Computed values

At the r2SCAN+rVV10 with HSE06 band edges level, a Ti3Al(10-10) [P6_3/mmc]/MgTe(10-10) [P6_3mc] stack (remark: this method failed a lab check: a barrier's change between two metals on one substrate) shows a barrier height Φ_Bn of 1.41 eV and a barrier height Φ_Bp of 1.70 eV. At the r2SCAN with HSE06 band edges level, TiPt3 on a 6H-SiC(000-1) substrate (remark: this method failed its lab check) shows a barrier height Φ_Bn of 0.72 eV and a barrier height Φ_Bp of 2.19 eV. At the r2SCAN+rVV10 with HSE06 band edges level, a TiGa3(112) [I4/mmm]/YAlO3(001) [Pnma] stack (remark: this method failed a lab check: a barrier's change between two metals on one substrate) shows a barrier height Φ_Bn of 3.28 eV and a barrier height Φ_Bp of 4.07 eV. At the HSE06 hybrid DFT level, substitutional P on the Si site at the type-A NiSi2/Si(111) interface (incorporated dose: 1.95x10^14 at/cm2) (remark: a lone dopant may differ; an idealized interface; the same calculation in r2SCAN failed its lab check) shows an electron barrier height of 0.05 eV and a hole barrier height of 1.10 eV. At the r2SCAN with HSE06 band edges level, HfC on an O-terminated diamond(100) substrate (remark: this method failed its lab check) shows a barrier height Φ_Bn of 3.23 eV and a barrier height Φ_Bp of 2.07 eV. At the r2SCAN with HSE06 band edges level, Ga on SiGe(001) shows a barrier height Φ_Bn of 0.867 eV and a barrier height Φ_Bp of 0.168 eV. According to r2SCAN+rVV10 with HSE06 band edges, a LuMg(110) [Pm-3m]/BaMg2Sb2(0001) [P-3m1] stack (remark: this method failed a lab check: a barrier's change between two metals on one substrate) has a barrier height Φ_Bn of 0.14 eV and a barrier height Φ_Bp of 1.02 eV. At the r2SCAN+rVV10 with HSE06 band edges level, a NiB(010) [Cmcm]/ZnGeAs2(100) [I-42d] stack (remark: this method failed a lab check: a barrier's change between two metals on one substrate) shows a barrier height Φ_Bn of 0.686 eV and a barrier height Φ_Bp of 0.335 eV. At the r2SCAN with HSE06 band edges level, VB2 on a β-Ga2O3(010) substrate (remark: this method failed its lab check) shows a barrier height Φ_Bn of 0.44 eV and a barrier height Φ_Bp of 3.74 eV. At the r2SCAN with HSE06 band edges level, TaMoN on an InP(100) substrate (remark: this method failed its lab check) shows a barrier height Φ_Bn of 0.22 eV and a barrier height Φ_Bp of 1.12 eV. At the r2SCAN+rVV10 with HSE06 band edges level, Ir(001) on Ti-ended PbTiO3(100) (tetragonal perovskite structure) shows a barrier height Φ_Bn of 0.997 eV. According to r2SCAN+rVV10 with HSE06 band edges, a TmAu(110) [Pm-3m]/Zn2SnO4(010) [Imma] [spinel (110)] stack (remark: this method failed a lab check: a barrier's change between two metals on one substrate; 4f levels left out) has a barrier height Φ_Bn of -0.17 eV and a barrier height Φ_Bp of 2.98 eV. According to r2SCAN+rVV10 with HSE06 band edges, a HgIn(10-14) [R-3m]/ZrSiO4(110) [I4_1/amd] stack (remark: this method failed a lab check: a barrier's change between two metals on one substrate) has a barrier height Φ_Bn of 1.55 eV and a barrier height Φ_Bp of 4.94 eV. According to r2SCAN+rVV10 with HSE06 band edges, a CoB(210) [Pnma]/La3TaO7(100) [Cmcm] stack (remark: this method failed a lab check: a barrier's change between two metals on one substrate) has a barrier height Φ_Bn of 2.73 eV and a barrier height Φ_Bp of 2.19 eV. At the r2SCAN+rVV10 with HSE06 band edges level, Pb(111) in contact with YPO4(100) shows a barrier height Φ_Bn of 3.38 eV. At the r2SCAN with HSE06 band edges level, NiSb on GaSb(110) (remark: this method failed a lab check: a barrier's change between two contacts on one III–V crystal; this method failed a lab check: a barrier's change between two nitrides or other such compounds on Si or Ge) shows a barrier height Φ_Bn of 0.35 eV and a barrier height Φ_Bp of 0.18 eV. According to r2SCAN+rVV10 with HSE06 band edges, Au(111) in contact with Sr2TiO4(001) has a barrier height Φ_Bn of 1.84 eV. According to r2SCAN+rVV10 with HSE06 band edges, monolayer PdSe2 on 1T-TaS2 (remark: this method failed a lab check: a barrier's change between two contacts, against spectra) has a barrier height Φ_Bn of 1.444 eV and a barrier height Φ_Bp of 0.801 eV. According to r2SCAN with HSE06 band edges, V3Si on a Si(110) substrate, with interfacial As (remark: this method failed its lab check) has a barrier height Φ_Bn of 0.32 eV and a barrier height Φ_Bp of 0.80 eV. At the r2SCAN with hybrid band edges level, amorphous Zr0.8Al0.2O1.9 on 4H-SiC (remark: a learned potential made the glass; this method failed a lab check: barrier for electrons) shows a conduction-edge offset (barrier for electrons) of 0.534 eV. At the r2SCAN+rVV10 with HSE06 band edges level, the single-layer h-BN/ZrC(100) interface shows a barrier height Φ_Bn of 2.328 eV and a barrier height Φ_Bp of 3.293 eV. According to r2SCAN with HSE06 band edges, Pt2Ge on a GaN(000-1) substrate (remark: this method failed its lab check) has a barrier height Φ_Bn of 1.53 eV and a barrier height Φ_Bp of 1.62 eV. At the r2SCAN with hybrid band edges level, a-Ga0.7Ba0.3O1.35 on GaN (remark: a learned potential made the glass; this method failed a lab check: barrier for electrons) shows a conduction-edge offset (barrier for electrons) of 0.942 eV. At the r2SCAN with HSE06 band edges level, MgIn on a Ge(100) substrate (remark: this method failed its lab check) shows a barrier height Φ_Bn of 0.39 eV.